Simulation summary

formula, symmetry, method, result
Fe9Pt2Pd, P4/mmm, EAM (force field), unit cell volume 146.1 Å³; number of atoms in the cell 12
HfZrN2, R-3m, DFT (PBEsol), unit cell volume (hexagonal axes) 138.9 Å³; number of formula units Z 3
Nb3Ir2NiZnAl2, Amm2, r2SCAN meta-GGA, unit cell volume 272.0 Å³; number of atoms in the cell 18
Co4Cu, Immm, PET-OMat-S (machine-learned potential), unit cell volume 110.5 Å³; number of atoms in the cell 10
Hf8Ru3Pd, P4/mmm, HSE06 hybrid DFT, unit cell volume 225.3 Å³; number of formula units Z 1; volume per atom 18.78 Å³
CdPO2F, P2_1/m, HSE06+D3, unit cell volume 142.9 Å³; number of atoms in the cell 10; volume per atom 14.29 Å³
ScInN2, P3m1, PET-OMat-S (machine-learned potential), unit cell volume 61.14 Å³; number of atoms in the cell 4
CrTiO4, I41md, r2SCAN+U, unit cell volume 239.3 Å³; number of atoms in the cell 24
BaCuTeF, P4/nmm, r2SCAN+rVV10, unit cell volume (8 atoms) 180.2 Å³
Zr4CoPt, I422, PET-OMat-S (machine-learned potential), unit cell volume 233.8 Å³; number of atoms in the cell 12; volume per atom 19.48 Å³
BiGaO2, Pna2_1, r2SCAN+rVV10, unit cell volume 256.6 Å³; number of formula units Z 4; volume per atom 16.04 Å³
W4GaTe8, F-43m, DFT (PBE), unit cell volume (Z = 4) 1320 Å³
LuScZnIn, I4/mmm, PET-OMAD-S (machine-learned potential), unit cell volume 336.3 Å³; number of formula units Z 4
LaMg2H7, P4_12_12, r2SCAN meta-GGA, unit cell volume 382.8 Å³; number of formula units Z 4; volume per atom 9.570 Å³
BeSnS2, P-4m2, DFT-LDA, unit cell volume (Z = 1) 81.00 Å³
michenerite (BiPdTe), -, r2SCAN+rVV10, unit cell volume 299.2 Å³; number of formula units Z 4
PtPdSi2, P2_1/m, DFT (PBE), unit cell volume (Z = 2) 123.0 Å³
MgLa2, I4/mmm, r2SCAN meta-GGA, unit cell volume 199.4 Å³; number of atoms in the cell 6
FeB-type TiSi, -, PET-OMAD-S (machine-learned potential), unit cell volume 116.0 Å³; number of formula units Z 4
ordered V5Ge1.5Si1.5, P-62m, DFT (PBEsol), unit cell volume (16 atoms) 212.2 Å³
Rb2HgBr3Cl, Immm, r2SCAN+rVV10, unit cell volume 492.0 Å³; number of formula units Z 2; volume per atom 35.14 Å³
SnGeTe2, P4/mmm, DFT (PBEsol), unit cell volume 114.2 Å³; number of formula units Z 1
Li3AuS2, Ibam, r2SCAN meta-GGA, unit cell volume (24 atoms) 410.4 Å³; volume per atom 17.10 Å³
TaV2Nb2Si10, I4/mmm, MACE-MPA-0 (machine-learned potential), unit cell volume 414.5 Å³; number of atoms in the cell 30; volume per atom 13.82 Å³